Calculated properties

r2SCAN predicts that intermetallic CoRh5 (space group P2/m, no. 10) has a ρλ figure of merit along the worst transport axis of 9.56 ×10⁻¹⁶ Ω m².

r2SCAN gives intermetallic CrCoRh4Ga2 (space group P4/mmm, no. 123) an imaginary part of the interband dielectric function at 3 eV of 18 and an imaginary part of the interband dielectric function at 5 eV of 6.6.